Calculated properties

## ErOsB2 (space group Pnma)
r2SCAN meta-GGA results
remark: 4f levels left out
computed band-gap energy (incl. SOC): 0.00 eV

## Ti0.75Sn0.25S2 (space group Fd-3m), random alloy
HSE06 hybrid DFT results
computed band-gap energy (incl. SOC): 0.93 eV